With r2SCAN, we obtain for Hf2GaN (P63/mmc) a Δ_SC of 0.043 meV, a superconducting London penetration depth of 52 nm, a coherence length of 2200 nm, an electronic specific heat coefficient γ including electron-phonon enhancement of 3.9 mJ/(K² mol of formula units), a spin-summed density of states at the Fermi energy of 0.30 per eV per atom and a plasma frequency of 4.4 eV.

Calculations on groutite (MnO(OH)) with r2SCAN+U yield a main component V_zz of the EFG tensor at Mn of 2.20 ×10²¹ V/m², a Mn-site field-gradient asymmetry parameter of 0.18, a Mn quadrupolar coupling constant C_Q (absolute value) of 17.6 MHz, a highest nuclear quadrupole resonance frequency of manganese of 5.24 MHz, a main component V_zz of the EFG tensor at H of 2.56 ×10²¹ V/m² and a H-site field-gradient asymmetry parameter of 0.02.

Calculations on a neutral In-on-Zr antisite in ZrAg2In (P4mm) (32-atom cell) with r2SCAN yield a mean radial displacement of the defect's first coordination shell (positive outward) of 0.003 Å and a largest host-atom relaxation distance of 0.154 Å.

With r2SCAN+rVV10, we obtain for C₉H₁₀Br₃NO (P1̄, No. 2) a formation energy of -0.10 eV atom⁻¹.